DFT results

According to r2SCAN, CoPd6Al (#123) (remark: not the ground state) has a conventional cell volume of 115.1 Å³ and a number of formula units Z of 1.
According to PET-MAD-S 1.6 (machine-learned potential), elpasolite dipotassium sodium hexafluoroaluminate has a cell volume (Z = 4) of 527.7 Å³.
At the PBEsol level, Hg4Bi7Sb (#156) shows a volume of the unit cell (Z = 1) of 362.4 Å³ and a volume per atom of 30.20 Å³.
According to LDA, Ga4Sb3As (#215) has a cell volume of 210.9 Å³ and a number of atoms in the cell of 8.
At the r2SCAN level, YPd2Si2 (#139) shows a volume of the conventional unit cell (10 atoms) of 169.7 Å³ and a volume per atom of 16.97 Å³.
According to PBEsol, MgCdSSe (#160) has a unit cell volume (hexagonal axes) of 308.5 Å³ and a number of atoms in the cell of 12.
At the Stillinger-Weber (force field) level, Zn6Se4TeS (#21) shows a cell volume of 559.0 Å³, a number of atoms in the cell of 24 and a volume per atom of 23.29 Å³.
At the SevenNet-0 (machine-learned potential) level, RuAu3 (P-6m2) shows a unit cell volume of 66.48 Å³ and a number of atoms in the cell of 4.
At the PBEsol level, gallium(III) nitride shows a volume of the conventional unit cell (4 atoms) of 45.54 Å³.
According to SOGGA11, CrVZrN3 (#156) has a volume of the conventional unit cell (Z = 1) of 58.71 Å³.
At the rev-vdW-DF2 level, Ga4Se3S (P63mc) shows a unit cell volume of 386.5 Å³, a number of formula units Z of 2 and a volume per atom of 24.16 Å³.
At the r2SCAN level, Zn7Se6Te (R3m) shows a unit-cell volume (hexagonal axes) of 988.6 Å³ and a number of atoms in the cell of 42.
At the r2SCAN level, Pt5Ge2 (#15) shows a unit cell volume of 454.2 Å³ and a number of formula units Z of 4.
According to SevenNet-0 (machine-learned potential), Pd3Si4 (#12) has a unit cell volume (14 atoms) of 226.6 Å³.
According to r2SCAN, ErPtGa (#62) has a volume of the unit cell of 227.0 Å³ and a number of formula units Z of 4.
At the MEAM (force field) level, FePd8 (#139) shows a cell volume V of 261.3 Å³ and a number of formula units Z of 2.